First-principles data

crystal  symmetry  functional  remark  result
rhombohedral ScSb3Te6  R-3m  r2SCAN+rVV10  -  lattice thermal conductivity along a at 300 K by the Boltzmann equation in r2SCAN 1.89 W/(m K); lattice thermal conductivity along b at 300 K by the Boltzmann equation in r2SCAN 1.89 W/(m K); lattice thermal conductivity along c at 300 K by the Boltzmann equation in r2SCAN 0.63 W/(m K); free path beyond which half of the heat is carried at 300 K by the Boltzmann equation in r2SCAN 33.8 nm; mean lattice thermal conductivity with one isotope of each element at 300 K by the Boltzmann equation in r2SCAN 1.48 W/(m K); share of the heat-carrying phonons' scattering that is by four-phonon collisions at 300 K by the Boltzmann equation in r2SCAN 7.2 %
monoclinic Zr3S  Cm  r2SCAN meta-GGA  -  formation energy -0.81 eV per atom
monoclinic LuScC3N6  Cm  r2SCAN meta-GGA  doubtful  hole mass (harmonic mean over directions) 1.329 m_e
orthorhombic C6H4KN3O3S  P212121  r2SCAN+rVV10  -  energy above hull 306 meV/atom; cohesive energy 4.95 eV/atom; density 1.96 g/cm³